DFT results

cubic ordered Ge0.875Si0.125 [P-43m, no. 215]; r2SCAN+rVV10; energy of formation 0.00 eV per atom
tetragonal Ba-Ag-Ga compound BaAgGa3 [I4mm, no. 107], (001) biaxial strain, ε = +0.8%; OFR2; density of states within about 0.2 eV of the Fermi level 0.420 states/eV per atom; energy relative to the unstrained cell 1.072 meV/atom; mean in-plane stress, positive in tension 0.625 GPa
(101)-oriented tetragonal yttrium scandium aluminum carbide YSc2AlC surface [P4/mmm, no. 123], outermost layer YSc, subsurface ScAlC; DFT (r2SCAN); work function 2.87 eV
(112)-oriented tetragonal Nb-Zn-Ga compound NbZn2Ga surface [P4_2/mmc, no. 131]; DFT (r2SCAN); surface energy 1.75 J/m²
tetragonal Zr-Co-Ru compound Zr5Co4Ru [P4/mmm, no. 123]; r2SCAN + spin-orbit coupling; orbital moments (spins along c, Ru) -0.002 μB; orbital moments (spins along a, Ru) 0.002 μB
monoclinic Al2Ga2GeO8 [C2/m, no. 12]; DFT (r2SCAN); highest polar longitudinal frequency 851 cm-1
tetragonal Sc-Mg-In compound ScMg2In5 [I4/mmm, no. 139]; DFT (r2SCAN); plasma frequency 6.56 eV; rms Fermi velocity 9.40 ×10⁵ m/s; resistivity times mean free path 11.4 ×10⁻¹⁶ Ω m²; lowest plasma frequency 6.32 eV; highest plasma frequency 6.68 eV; resistivity times mean free path along best axis 11.0 ×10⁻¹⁶ Ω m²
ScGa3 on top of GaP(001); DFT (r2SCAN); interface energy 0.58 J/m²
orthorhombic Au-Pd compound AuPd3 [Cmmm, no. 65], at p = 1.5 GPa; OFR2; volume 15.1 Å³ per atom
trigonal Na3PbTi2C6N12 [P-31m, no. 162]; DFT (r2SCAN); density 3.34 g/cm³; energy above competing phases 70 meV/atom; cohesive energy 5.39 eV/atom
Ge3Si [P-4m2], at 8 GPa; DFT (PBEsol); lowest optical phonon at the zone centre (negative if imaginary) 59.26 cm⁻¹
trigonal strontium magnesium hydride Sr2MgH6 [P-3m1, no. 164], Mg_Sr center; r2SCAN with HSE06 band edges; zero phonon line (hole capture at charge -1) 3.36 eV; relaxation energy (hole capture at charge -1) 1.37 eV; mean phonon energy (hole capture at charge -1) 63 meV; lower bound on the Huang Rhys factor (hole capture at charge -1) 21.9; classical barrier to nonradiative capture (hole capture at charge -1) 0.71 eV; emission peak if radiative (hole capture at charge -1) 1.98 eV